Formula; Symmetry; Theory; E_f [eV per atom]
scandium pyrogermanate (Sc2Ge2O7); Fd-3m, #227; r2SCAN; -2.77
Ac3AsSe3; R3c, #161; r2SCAN; -2.23
Ge3N2O3; Cmc21, #36; r2SCAN; -0.92
niobium oxytrifluoride (NbOF3); Immm, #71; r2SCAN+rVV10; -3.19
Ag5MgP; P4/mmm, #123; r2SCAN; 0.02
Mg2CdTe3; I4/mmm; SevenNet-0 (machine-learned potential); -0.65
Ga2HfPd; P4/mmm, #123; r2SCAN; -0.57
double perovskite La2LiO6Os; -; r2SCAN; -2.72